Computed values

Q: What does r²SCAN give for MgAu$_{2}$Zn$_{4}$ (P4$_{2}$/mnm)?
A: The spectral extent of optical hyperbolicity is 0.00 eV and the average interband contribution to Im(ε) in the 800–2500 nm range is 49.

Task: estimate the r²SCAN result for Cu$_{5}$Sn (C2/m).
Answer: Sn-site V$_{zz}$ -3.10 ×10²¹ V/m² and Sn quadrupolar asymmetry parameter η$_{Q}$ 0.69

Task: estimate the r²SCAN result for BaThSc2OsGeN (P4/nmm).
Answer: calculated VBM–CBM gap 0.00 eV

Q: What does strained cells' levels (r²SCAN, without spin-orbit coupling) give for Sn$_{4}$AsP$_{3}$ (R-3) (temperature: 600, bands: hse06, carriers: holes, doping: 19)?
A: The valence-band deformation potential is 2.1 eV.

Task: estimate the r²SCAN+rVV10 and HSE06 result for MnS$_{6}$F$_{2}$ (C2/m).
Answer: electronic part of the relative permittivity (ε$_{el}$) 4.16, vibrational part of the static dielectric constant 2.90, optical index n 2.04, birefringence magnitude 0.235, sub-gap reflectivity R 0.117 and optical polarizability 20.4 Å³ per formula unit

Q: What does r²SCAN give for CuHf$_{2}$F$_{11}$ (C2/c)?
A: The mean Bader atomic volume of copper is 7.0 Å³, the mean Bader atomic volume of hafnium is 9.8 Å³ and the mean Bader atomic volume of fluorine is 14.1 Å³.

Task: estimate the r²SCAN result for K$_{3}$ScSb$_{2}$O$_{6}$ (P-3m1).
Answer: u$_{rms}$,∥c(K, 298 K) 0.106 Å, root mean square atomic displacement (K, ⊥ c, 298 K) 0.116 Å, u$_{rms}$,∥c(Sc, 298 K) 0.088 Å, root mean square atomic displacement (Sc, ⊥ c, 298 K) 0.073 Å, u$_{rms}$,∥c(Sb, 298 K) 0.078 Å and root mean square atomic displacement (Sb, ⊥ c, 298 K) 0.077 Å

Q: What does r²SCAN+rVV10 give for BaCuSnP (P4/nmm)?
A: The interband part of Im ε(ω) at a photon energy of 0.5 eV is 25, the interband part of Im ε(ω) at a photon energy of 0.75 eV is 6.8, the interband part of Im ε(ω) at a photon energy of 1 eV is 4.3, the interband part of Im ε(ω) at a photon energy of 1.25 eV is 4.0, the interband part of Im ε(ω) at a photon energy of 1.5 eV is 11 and the interband part of Im ε(ω) at a photon energy of 2 eV is 3.9.

Task: estimate the r²SCAN result for Ba$_{2}$YIrO$_{6}$ (Fm-3m).
Answer: average on-site force constant of Ba 78 N/m, average on-site force constant of Y 236 N/m, average on-site force constant of Ir 690 N/m and average on-site force constant of O 159 N/m

Q: What does HSE06 + spin-orbit coupling give for positive charge carriers (holes) in alpha-Li$_{7}$VN$_{4}$?
A: The (PF/τ)_max (300 K) is 4.9 ×10¹⁰ W/(m K² s), the (PF/τ)_max (600 K) is 13 ×10¹⁰ W/(m K² s) and the (PF/τ)_max (900 K) is 26 ×10¹⁰ W/(m K² s).

Q: What does r²SCAN+rVV10 give for LaMgSb$_{2}$ (P4/nmm)?
A: The real part ε$_{1}$ of the complex permittivity for 633 nm light is 6.0 and the dielectric loss factor ε″ at 633 nm wavelength is 8.2.

Task: estimate the r²SCAN result for SiPo$_{2}$ (P2$_{1}$/c).
Answer: bulk elastic modulus 17 GPa

Task: estimate the BEEF-vdW result for Bi4GeTe7 (P-3m1).
Answer: unit-cell edge length a 4.452 Å and cell parameter along the c axis 25.153 Å
As measured, it has a = 4.36 Å (GeSb4Te7 type, trigonal).

Task: estimate the HSE06 result for the (100) surface of Cu2SiSe3 (Cmc21) (ending in CuSe over SiSe, from the bulk band edges).
Answer: conduction band minimum below the vacuum level 3.66 eV

Task: estimate the r²SCAN result for the neutral Ge self-interstitial (Ge$_\text{i}$) in La$_{2}$Pd$_{3}$Ge$_{5}$ (C2/c) (40-atom cell, μ$_{i}$ = μ$_{i}$(pure element)).
Answer: formation enthalpy 3.17 eV

Task: estimate the r²SCAN + spin-orbit coupling result for Sr$_{2}$CaP$_{2}$ (Cmc2$_{1}$).
Answer: intrinsic electrical conductivity divided by the relaxation time at 900 K 0.00013 ×10¹⁸ per Ω m s

Q: What does r²SCAN give for Nb2Ga3Ge (C2/m)?
A: The Nb 4d PDOS per atom integrated over occupied states is 4.4, the band center ε_4d − E$_{F}$ of occupied Nb states is -2.30 eV, the Ga 4s PDOS per atom integrated over occupied states is 1.0, the band center ε_4s − E$_{F}$ of occupied Ga states is -6.35 eV, the Ga 4p PDOS per atom integrated over occupied states is 2.0 and the band center ε_4p − E$_{F}$ of occupied Ga states is -3.49 eV.

Task: estimate the HSE06 result for Rb$_{2}$HgNiF$_{6}$ (Fm-3m).
Answer: calculated E$_{g}$ (direct) 3.52 eV and calculated band-gap energy (incl. SOC) 3.47 eV

Q: What does r²SCAN give for DyPdIn (P-62m)?
A: The dielectric loss factor ε″ at 633 nm wavelength is 15.

Q: What does PBEsol give for Sc$_{2}$CuAgSn$_{2}$S$_{6}$ (Cm) (remark: doubtful)?
A: The low-frequency dielectric constant is 40.2.

Task: estimate the r²SCAN result for CrCo$_{2}$InC (P4/mmm).
Answer: mean Bader charge on chromium atoms 0.89 e, mean Bader charge on cobalt atoms 0.16 e, mean Bader charge on indium atoms 0.21 e and mean Bader charge on carbon atoms -1.41 e

Task: estimate the r²SCAN result for a GdSi/β-Ga$_{2}$O$_{3}$ (100) Schottky contact.
Answer: specific interface energy γ$_{i}$ -2.90 J/m^2

Task: estimate the r²SCAN result for CaPd$_{2}$Al$_{4}$ (P4$_{2}$/mnm).
Answer: orbital-resolved DOS at E$_{F}$ for Ca 3d (eV⁻¹ per Ca atom) 0.47, orbital-resolved DOS at E$_{F}$ for Pd 4d (eV⁻¹ per Pd atom) 0.16 and orbital-resolved DOS at E$_{F}$ for Al 3p (eV⁻¹ per Al atom) 0.37

Q: What does r²SCAN give for a statistically disordered mixed crystal of Be$_{x}$Zn$_{1-x}$SiN$_{2}$ (x = 0.375) (Pna2$_{1}$)?
A: The E$_{form}$ is -1.09 eV per atom.